Computed values

IrPt3 (Cmmm) was studied in r2SCAN+SOC, where its calculated band gap E_g equals 0.00 eV.
Y2CuGa2 (P4/mbm) was studied in r²SCAN, where its average QTAIM charge of Y equals 1.51 e, its average QTAIM charge of Cu equals -0.74 e and its average QTAIM charge of Ga equals -1.14 e.
C9H7ClO2 (P21/c) was studied in r2SCAN+rVV10, where its carbon 2p occupation number per atom equals 2.6, its C 2p-band center vs. VBM (occupied states) equals -3.61 eV, its hydrogen 1s occupation number per atom equals 0.7, its H 1s-band center vs. VBM (occupied states) equals -5.72 eV, its oxygen 2p occupation number per atom equals 4.7 and its O 2p-band center vs. VBM (occupied states) equals -3.91 eV.
WCrPt14 (P4/mmm) was studied in r²SCAN, where its density of states at the Fermi level equals 0.95 per eV per atom.